Computed values

According to r2SCAN meta-GGA, ScNb2 (space group I4/mmm) (remark: metallic, and in good metals electrons carry most of the heat) has a bulk over shear modulus of 3.13, a longitudinal sound speed of 4.83 km/s, a transverse sound speed of 2.29 km/s, a mean sound speed of 2.58 km/s, a Debye temperature of 282 K and a minimum lattice thermal conductivity of 0.71 W/(m K).
According to r2SCAN+rVV10, CaCl2-type CaBr2 (space group Pnnm) has a bulk over shear modulus of 2.19, a longitudinal sound speed of 3.46 km/s, a transverse sound speed of 1.85 km/s, a mean sound speed of 2.06 km/s, a Debye temperature of 193 K and a minimum lattice thermal conductivity of 0.39 W/(m K).
According to r2SCAN meta-GGA, intermetallic Zr₂NbPt (space group #40) (remark: metallic, and in good metals electrons carry most of the heat) has a bulk over shear modulus of 2.49, a longitudinal sound speed of 4.95 km/s, a transverse sound speed of 2.53 km/s, a mean sound speed of 2.84 km/s, a Debye temperature of 316 K and a minimum lattice thermal conductivity of 0.78 W/(m K).
According to r2SCAN meta-GGA, V2CuZn (space group Pmma) (remark: metallic, and in good metals electrons carry most of the heat) has a bulk over shear modulus of 2.67, a longitudinal sound speed of 5.71 km/s, a transverse sound speed of 2.85 km/s, a mean sound speed of 3.20 km/s, a Debye temperature of 406 K and a minimum lattice thermal conductivity of 1.2 W/(m K).
At the r2SCAN meta-GGA level, Y2Pd2Sn (space group P4/mbm) (remark: metallic, and in good metals electrons carry most of the heat) shows a bulk over shear modulus of 2.89, a longitudinal sound speed of 4.25 km/s, a transverse sound speed of 2.07 km/s, a mean sound speed of 2.33 km/s, a Debye temperature of 247 K and a minimum lattice thermal conductivity of 0.60 W/(m K).
At the r2SCAN meta-GGA level, Mg4PdGa (space group I422) (remark: metallic, and in good metals electrons carry most of the heat) shows a bulk over shear modulus of 2.82, a longitudinal sound speed of 4.88 km/s, a transverse sound speed of 2.39 km/s, a mean sound speed of 2.69 km/s, a Debye temperature of 299 K and a minimum lattice thermal conductivity of 0.75 W/(m K).
According to r2SCAN+U, the magnesium nickel oxide MgNi₄O₈ (space group #166) has a bulk over shear modulus of 1.66, a longitudinal sound speed of 6.90 km/s, a transverse sound speed of 3.99 km/s, a mean sound speed of 4.43 km/s, a Debye temperature of 606 K and a minimum lattice thermal conductivity of 1.8 W/(m K).
At the r2SCAN+rVV10 level, K₃BiAs₆Se₁₂ (space group #147) shows a bulk over shear modulus of 1.63, a longitudinal sound speed of 2.77 km/s, a transverse sound speed of 1.61 km/s, a mean sound speed of 1.79 km/s, a Debye temperature of 174 K and a minimum lattice thermal conductivity of 0.36 W/(m K).
According to r2SCAN meta-GGA, Sc6SbAs2Te3 (space group C2/m) (remark: metallic, and in good metals electrons carry most of the heat) has a bulk over shear modulus of 1.55, a longitudinal sound speed of 5.04 km/s, a transverse sound speed of 2.97 km/s, a mean sound speed of 3.29 km/s, a Debye temperature of 341 K and a minimum lattice thermal conductivity of 0.74 W/(m K).
According to r2SCAN meta-GGA, the silver scandium tin selenide Ag₃Sc₃SnSe₈ (space group #166) has a bulk over shear modulus of 2.95, a longitudinal sound speed of 3.82 km/s, a transverse sound speed of 1.85 km/s, a mean sound speed of 2.07 km/s, a Debye temperature of 216 K and a minimum lattice thermal conductivity of 0.51 W/(m K).
At the r2SCAN meta-GGA level, the scandium zirconium phosphide ScZrP (space group #189) (remark: metallic, and in good metals electrons carry most of the heat) shows a bulk over shear modulus of 1.46, a longitudinal sound speed of 6.93 km/s, a transverse sound speed of 4.14 km/s, a mean sound speed of 4.59 km/s, a Debye temperature of 519 K and a minimum lattice thermal conductivity of 1.2 W/(m K).
According to r2SCAN meta-GGA, intermetallic ScRuCuZn (space group #47) (remark: metallic, and in good metals electrons carry most of the heat) has a bulk over shear modulus of 2.43, a longitudinal sound speed of 5.30 km/s, a transverse sound speed of 2.73 km/s, a mean sound speed of 3.06 km/s, a Debye temperature of 374 K and a minimum lattice thermal conductivity of 1.0 W/(m K).
At the r2SCAN meta-GGA level, KClF₄ (potassium tetrafluorochlorate) (space group #140) shows a bulk over shear modulus of 2.91, a longitudinal sound speed of 3.79 km/s, a transverse sound speed of 1.84 km/s, a mean sound speed of 2.06 km/s, a Debye temperature of 241 K and a minimum lattice thermal conductivity of 0.64 W/(m K).
At the r2SCAN meta-GGA level, La2Pd6As (space group R-3m) (remark: metallic, and in good metals electrons carry most of the heat) shows a bulk over shear modulus of 3.88, a longitudinal sound speed of 4.11 km/s, a transverse sound speed of 1.80 km/s, a mean sound speed of 2.03 km/s, a Debye temperature of 227 K and a minimum lattice thermal conductivity of 0.60 W/(m K).
According to r2SCAN meta-GGA, intermetallic Ti₄RhPd₃ (space group #123) (remark: metallic, and in good metals electrons carry most of the heat) has a bulk over shear modulus of 2.77, a longitudinal sound speed of 5.55 km/s, a transverse sound speed of 2.74 km/s, a mean sound speed of 3.08 km/s, a Debye temperature of 369 K and a minimum lattice thermal conductivity of 1.0 W/(m K).
According to r2SCAN meta-GGA, intermetallic La₃Cu₂Zn₄ (space group #12) (remark: metallic, and in good metals electrons carry most of the heat) has a bulk over shear modulus of 3.24, a longitudinal sound speed of 3.60 km/s, a transverse sound speed of 1.69 km/s, a mean sound speed of 1.90 km/s, a Debye temperature of 202 K and a minimum lattice thermal conductivity of 0.50 W/(m K).